First-principles data

At the r2SCAN meta-GGA level, cadmium platinum oxide (CdPt₃O₄) in Pm-3n shows a unit cell volume (16 atoms) of 195.7 Å³.
At the vdW-DF2 level, I (iodine) in I4/mmm shows a unit cell volume of 90.02 Å³, a number of atoms in the cell of 2 and a volume per atom of 45.01 Å³.
According to GGA-PBEsol, manganese platinum oxide (MnPtO₃) in R-3 has a unit cell volume (hexagonal axes, 30 atoms) of 333.1 Å³.
At the r2SCAN meta-GGA level, Li2NiAsH in P4/mmm shows a unit cell volume of 50.95 Å³ and a number of atoms in the cell of 5.
According to GGA-PBE, CuB6S2 in C2/m has a unit cell volume of 389.5 Å³ and a number of atoms in the cell of 36.
According to BLYP, Cs in Im-3m has a unit cell volume of 248.9 Å³ and a number of atoms in the cell of 2.
At the MACE-MPA-0 (machine-learned potential) level, SrTa₂S₄O₂ in C2 shows a unit cell volume (Z = 2) of 369.7 Å³.
According to MACE-MPA-0+D3(BJ) (machine-learned potential), YTaO₄ (yttrium tantalate) in P-4m2 has a unit cell volume of 68.62 Å³ and a number of atoms in the cell of 6.
According to GGA-PBEsol, nickel silicide (Ni₅Si) in Cmmm has a unit cell volume of 124.3 Å³ and a number of atoms in the cell of 12.
According to GGA-PBE, Ni8GeSi7 in Pm has a unit cell volume of 198.6 Å³ and a number of formula units Z of 1.
According to PET-OMAD-S+D3(BJ) (machine-learned potential), Cu2ZnSnSe3S in P1 has a unit cell volume of 168.3 Å³ and a number of formula units Z of 1.
According to PET-OMAD-S (machine-learned potential), hafnium scandium nitride (Hf₂ScN₃) in Immm has a unit cell volume of 135.0 Å³ and a number of atoms in the cell of 12.
According to SevenNet-l3i5 (machine-learned potential), hafnium tin oxide (HfSn₃O₈) in Pmmm has a unit cell volume (12 atoms) of 134.9 Å³.
At the GGA-PBE level, lead cadmium telluride (Pb₅CdTe₆) in C2/m shows a unit cell volume (Z = 2) of 822.3 Å³.
At the HSE06 hybrid DFT level, Cd₅TeS₄ in I-4m2 shows a unit cell volume of 545.6 Å³ and a number of formula units Z of 2.
According to r2SCAN+rVV10, Sr₂La₄As₃O₂ in I4/mmm has a unit cell volume of 570.7 Å³ and a number of formula units Z of 2.
According to AM05, TaVCN in P63mc has a unit cell volume of 79.16 Å³ and a number of formula units Z of 2.
According to r2SCAN+rVV10, ordered Cs₀.₅Na₁.₅O in P-3m1 has a unit cell volume (12 atoms) of 217.1 Å³.
According to GGA-PBE, tantalum silicide (TaSi) in Cmmm has a unit cell volume of 62.85 Å³, a number of formula units Z of 2 and a volume per atom of 15.71 Å³.
According to r2SCAN meta-GGA, barium zinc phosphide (BaZn₂P₂) in P-3m1 has a unit cell volume (Z = 1) of 110.4 Å³.
According to GGA-PBEsol, strontium cadmium fluoride (SrCdF₄) in R-3m has a unit cell volume (hexagonal axes, Z = 3) of 260.9 Å³.
At the r2SCAN meta-GGA level, lanthanum magnesium nitride (La₂Mg₃N₄) in P2₁/m shows a unit cell volume (Z = 2) of 269.1 Å³.
At the r2SCAN+rVV10 level, Bi₃OSe₃ in P6₃/m shows a unit cell volume of 391.6 Å³, a number of formula units Z of 2 and a volume per atom of 27.97 Å³.
According to r2SCAN meta-GGA, the Y-Au compound Y₅Au₂ in C2/c has a unit cell volume of 793.0 Å³ and a number of formula units Z of 4.